{"formula": "GaLuY3B3", "sg": "#8", "xc": "DFT (r2SCAN)", "remark": "doubtful: two programs disagree under PBEsol", "average nearest-neighbor distance around Ga (CN = 2) [angstrom]": 2.246}